Simulation summary

Formula, Symmetry, experiment, Theory, Result
MgZnSe₂, "Pmn2₁, No. 31", -, r2SCAN and r2SCAN+rVV10, ε_∞ 5.19; phonon contribution to the static permittivity 2.71; optical index n 2.28; Δn 0.029; R (below E_g) 0.152; electronic polarisability 13.5 Å³ per formula unit
BaAl2Se2S2, Cccm, -, HSE06, ε_∞ 4.39; optical index n 2.10; Δn 0.140; R (below E_g) 0.125; electronic polarisability 24.0 Å³ per formula unit
Zr₃Ni₄Bi₂Sb₂, "I4̄2m, No. 121", -, r2SCAN, ε_∞ 19.2; phonon contribution to the static permittivity 4.12; optical index n 4.38; Δn 0.111; R (below E_g) 0.395; electronic polarisability 46.7 Å³ per formula unit
Sr₂MgCrN₄, "Pmmn, No. 59", -, r2SCAN, ε_∞ 5.63; phonon contribution to the static permittivity 8.96; optical index n 2.37; Δn 0.162; R (below E_g) 0.166; electronic polarisability 17.4 Å³ per formula unit
tetragonal BiOCl, -, "refractive index 2.15 (at 589 nm, 298 K), size of the birefringence 0.03 (bismoclite, at 589 nm)", HSE06, ε_∞ 5.38; optical index n 2.32; Δn 0.270; R (below E_g) 0.158; electronic polarisability 7.90 Å³ per formula unit
Ca₄Ru₆O₁₉, "I23, No. 197", -, r2SCAN and HSE06, ε_∞ 7.46; phonon contribution to the static permittivity 17.0; optical index n 2.73; Δn 0.000; R (below E_g) 0.215; electronic polarisability 60.9 Å³ per formula unit
RhSnTe, "P2₁/c, No. 14", -, r2SCAN, ε_∞ 24.7; phonon contribution to the static permittivity 7.53; optical index n 4.97; Δn 0.680; R (below E_g) 0.442; electronic polarisability 14.4 Å³ per formula unit
GaMoO4, I41md, -, r2SCAN+U and HSE06, ε_∞ 5.30; phonon contribution to the static permittivity 21.7; optical index n 2.30; Δn 0.071; R (below E_g) 0.156; electronic polarisability 8.96 Å³ per formula unit